DFT results

formula, space group, theory, result
Hf2PNS, No. 11, r²SCAN+rVV10, conventional cell volume (Z = 4) 348.2 Å³
intermetallic Pa2Pd2Sn, No. 65, r2SCAN, conventional cell volume (10 atoms) 217.9 Å³
Hf7ZrC2N2, No. 5, r2SCAN, conventional cell volume 385.3 Å³; number of atoms in the cell 24
MnCrVS3, Cc, r2SCAN, conventional cell volume (Z = 4) 391.9 Å³